rhombohedral EuCeP₂ (R3̄m) by r2SCAN+rVV10 => ΔHf -1.59 eV/atom
rhombohedral Sc₂N (R3̄m) by r2SCAN meta-GGA => ΔHf -1.42 eV/atom